First-principles data

We ran r²SCAN on PbSb [Pm-3m, no. 221] and found that its net moment per formula unit is 0.00 μB.
We ran r²SCAN+rVV10 on Sc₅Sb₂Se [Pnma, no. 62] and found that its total spin moment is 0.00 μB per formula unit.
We ran LDA on La₄MoSbSe₂ [P2/m, no. 10] and found that its total magnetic moment is 0.00 μB/formula unit.
When CaMg₂Ni₉ [R-3m, no. 166] is calculated with r²SCAN, the magnetic moment per formula unit is 3.86 μB.
We ran r²SCAN+U on Sr₃V₅O₁₂ [Ia-3d, no. 230] and found that its total spin moment per formula unit is 7.0 μB.
We ran r²SCAN on LuFeCuGe₂ [I-4m2, no. 119] and found that its magnetic moment per formula unit is 0.00 μB.
When MnNb₃S₆ [P6₃22, no. 182] is calculated with r²SCAN, the net moment is 4.29 μB/formula unit.
When Zr2Ge3 [Pmma] is calculated with r²SCAN, the net moment per formula unit is 0.00 μB.
We ran r²SCAN+U on Zn₃FeO₄ [P2₁, no. 4] and found that its net moment is 0.00 μB/formula unit.
When Zr₃TiZn₄ [P4/mmm, no. 123] is calculated with r²SCAN, the magnetic moment per formula unit is 0.00 μB.
When indium sesquiselenide (In₂Se₃) [P-3m1, no. 164] is calculated with r²SCAN+rVV10, the total spin moment per formula unit is 0.00 μB.
We ran HSE06+D3 on SrMg₂Br₆ [P-31m, no. 162] and found that its net magnetic moment is 0.00 μB/formula unit.
When Ti₂Fe₃Pt₄ [C2/m, no. 12] is calculated with GGA-PBEsol, the magnetic moment per formula unit is 7.46 μB.
When beta-manganese(II) pyrovanadate [C2/m, no. 12] is calculated with r²SCAN+U, the total spin moment per formula unit is 10.00 μB.
We ran r²SCAN on antiperovskite Fe₃PdN and found that its total magnetic moment is 8.78 μB per formula unit.
When Rb2MnCl4 [I4/mmm] is calculated with r²SCAN+U+rVV10, the net magnetic moment is 0.00 μB/formula unit.
When Sr₂LaAu₆ [P6/mmm, no. 191] is calculated with r²SCAN, the net magnetic moment is 0.00 μB per formula unit.
When Ti₂CrNiIr₂Al₂ [P-4m2, no. 115] is calculated with r²SCAN, the net magnetic moment is 1.0 μB/formula unit.
We ran PBE+U on europium dihydride (EuH₂) [Fm-3m, no. 225] (remark: another spin order may be lower) and found that its total magnetic moment is 7.00 μB per formula unit.
When TbNbRu₂ [P4/mmm, no. 123] is calculated with r²SCAN (remark: 4f moments left out), the total magnetic moment is 0.00 μB per formula unit.
We ran LDA on MgMn₂Sn₂O₅ [Cm, no. 8] (remark: not the ground state) and found that its magnetic moment is 9.71 μB per formula unit.
When CrOs2Ir4 [P63/mmc] is calculated with r²SCAN, the total magnetic moment is 0.00 μB per formula unit.
When Cs₂La₂Ti₃O₁₀ [I4/mmm, no. 139] is calculated with r²SCAN, the net magnetic moment is 0.00 μB/formula unit.
We ran r²SCAN on Li₂CdSiO₄ [Pmn2₁, no. 31] and found that its total magnetic moment per formula unit is 0.00 μB.